DFT results

Task: estimate the hybrid DFT (HSE06) result for orthorhombic Pt2Co3Fe3 (#69) (remark: doubtful: it relaxed to a cell whose proportions differ from the given one's by over 8%).
Answer: volume of the conventional unit cell (Z = 4) 426.0 Å³

Q: What does DFT (PBE) give for monoclinic Ni3IrGeSi3 (#6)?
A: The volume of the conventional unit cell (8 atoms) is 106.0 Å³.

Task: estimate the DFT-LDA result for cubic In4ZnCdO8 (#216).
Answer: volume of the conventional unit cell (56 atoms) 733.4 Å³

Q: What does r2SCANh give for monoclinic TaIrTi6Sr16O32 (#10)?
A: The volume of the conventional unit cell (Z = 1) is 764.4 Å³ and the volume per atom is 13.65 Å³.

Task: estimate the HSEsol result for trigonal NaKRbSb (#164).
Answer: volume of the conventional unit cell (Z = 2) 306.5 Å³

Q: What does DFT (PBEsol) give for cubic Mn2WTa (#225)?
A: The volume of the conventional unit cell is 214.7 Å³ and the number of atoms in the cell is 16.

Q: What does r2SCAN+U give for BaCo3(P2O7)2 (P21/c)?
A: The volume of the conventional unit cell (Z = 2) is 532.0 Å³.

Q: What does rigid-ion Morse (force field) give for orthorhombic ZnCaO2 (#62)?
A: The volume of the conventional unit cell is 185.7 Å³ and the number of formula units Z is 4.

Q: What does rVV10 give for ZrTiSe4Br4 (C2)?
A: The volume of the conventional unit cell is 539.1 Å³, the number of atoms in the cell is 20 and the volume per atom is 26.95 Å³.

Q: What does DFT (r2SCAN) give for NaBaPO4 (P3m1)?
A: The volume of the conventional unit cell (Z = 2) is 197.5 Å³ and the volume per atom is 14.11 Å³.

Q: What does PBE+D3 give for GdAg2 (I4/mmm)?
A: The volume of the conventional unit cell is 127.1 Å³ and the number of formula units Z is 2.

Task: estimate the HSE06+D3 result for tetragonal Ga2CuAsSe2 (#119).
Answer: volume of the conventional unit cell 257.9 Å³ and number of atoms in the cell 12

Task: estimate the PET-OMAD-S+D3(BJ) (machine-learned potential) result for h-ScN (P63/mmc).
Answer: volume of the conventional unit cell (Z = 2) 51.39 Å³

Q: What does PBE+D3(BJ) give for fluorite-type In2Au?
A: The volume of the conventional unit cell is 283.8 Å³ and the number of atoms in the cell is 12.

Q: What does r2SCAN+D3(BJ)-ATM give for cubic sodium oxide (#227)?
A: The volume of the conventional unit cell (24 atoms) is 971.9 Å³.

Task: estimate the r2SCAN+U result for monoclinic NpCoSrO5 (#15).
Answer: volume of the conventional unit cell 487.0 Å³, number of formula units Z 4 and volume per atom 15.22 Å³

Task: estimate the DFT (r2SCAN) result for Pd4Au3Zn (I4/mmm).
Answer: volume of the conventional unit cell 251.2 Å³ and number of atoms in the cell 16

Q: What does SevenNet-l3i5 (machine-learned potential) give for Ba2SnPbO6 (I4/m)?
A: The volume of the conventional unit cell is 312.2 Å³ and the number of formula units Z is 2.

Task: estimate the r2SCAN-L result for orthorhombic Ga2SiSe (#25).
Answer: volume of the conventional unit cell (Z = 1) 93.25 Å³

Q: What does DFT-LDA give for GaAl3As4 (P-43m)?
A: The volume of the conventional unit cell is 179.2 Å³ and the number of formula units Z is 1.

Task: estimate the RPBE result for orthorhombic VMg2BiO6 (#62).
Answer: volume of the conventional unit cell (Z = 4) 573.6 Å³

Task: estimate the DFT (r2SCAN) result for hexagonal Cd4PtSr (#187).
Answer: volume of the conventional unit cell (Z = 1) 139.7 Å³ and volume per atom 23.28 Å³

Q: What does r2SCAN+rVV10 give for triclinic CrTe5 (#2)?
A: The volume of the conventional unit cell (Z = 2) is 372.4 Å³.

Task: estimate the DFT (r2SCAN) result for rhombohedral PbSi3Ge4 (#160).
Answer: volume of the conventional unit cell (hexagonal axes, 24 atoms) 566.6 Å³

Task: estimate the DFT (PBEsol) result for CaBeGe (P-6m2).
Answer: volume of the conventional unit cell (3 atoms) 56.91 Å³

Task: estimate the PET-OMat-S (machine-learned potential) result for Ga2Sc3InN6 (P1).
Answer: volume of the conventional unit cell 166.8 Å³, number of formula units Z 1 and volume per atom 13.90 Å³

Task: estimate the DFT (PBEsol) result for orthorhombic Ir2MgO6 (#65).
Answer: volume of the conventional unit cell 384.1 Å³, number of formula units Z 4 and volume per atom 10.67 Å³

Task: estimate the MACE-MPA-0 (machine-learned potential) result for monoclinic GaIn3P3As (#8).
Answer: volume of the conventional unit cell 413.8 Å³, number of atoms in the cell 16 and volume per atom 25.86 Å³

Q: What does r2SCAN+D4 give for triclinic NaCaB5O6(OH)6·5H2O (#2)?
A: The volume of the conventional unit cell (80 atoms) is 660.0 Å³.

Q: What does hybrid DFT (HSE06) give for Ti3Cu2AgS8 (R-3m)?
A: The volume of the conventional unit cell (hexagonal axes) is 776.2 Å³ and the number of formula units Z is 3.

Q: What does r2SCAN+rVV10 give for HgCdIn4Se8 (F-43m)?
A: The volume of the conventional unit cell is 1481 Å³ and the number of atoms in the cell is 56.

Q: What does DFT (r2SCAN) give for orthorhombic GaCdIr2 (#65)?
A: The volume of the conventional unit cell (8 atoms) is 121.3 Å³.